## Ba3O8Ta2 in R-3m, no. 166
r2SCAN results
bulk modulus B: 71 GPa

## CaO3Ti in Cmcm, no. 63
r2SCAN results
bulk modulus B: 191 GPa
experiment: CaO3Ti (perovskite, Pnma): bulk modulus = 177 GPa (adiabatic aggregate value)